Computed values

Ba2CuZn [Amm2] by DFT (PBEsol) => unit cell volume (Z = 2) 256.0 Å³
trigonal Se [P3121] by DFT (r2SCAN) => unit cell volume (3 atoms) 87.07 Å³
Zr3Ge3N8 [P-6] by PET-OMAD-S+D3(BJ) (machine-learned potential) => unit cell volume 199.7 Å³, number of formula units Z 1, volume per atom 14.26 Å³
Cd3 S1 Se1 Te1 [No. 8] by PBE+D3(BJ) => unit cell volume (24 atoms) 712.4 Å³
K1 Sb1 Sr1 [No. 194] by DFT (PBE) => unit cell volume 215.3 Å³, number of formula units Z 2
AlNiPt2 [P4/mmm] by DFT (r2SCAN) => unit cell volume 54.15 Å³, number of atoms in the cell 4
NbNi3 [Pmmn] by DFT (r2SCAN) => unit cell volume (8 atoms) 96.30 Å³, volume per atom 12.04 Å³
Li1 Na1 O4 S1 [No. 82] by SCAN0 => unit cell volume (Z = 2) 182.7 Å³
Cd3 Mn1 [No. 123] by DFT (PBE) => unit cell volume 79.44 Å³, number of atoms in the cell 4
In1 Pt2 Sc1 [No. 225] by DFT (r2SCAN) => unit cell volume 280.6 Å³, number of formula units Z 4
Cu4 O4 Pb1 Sr1 [No. 2] by r2SCAN+U => unit cell volume (40 atoms) 602.8 Å³
Au2 Ca1 Sc1 Ta1 [No. 119] by hybrid DFT (HSE06) => unit cell volume (Z = 2) 231.2 Å³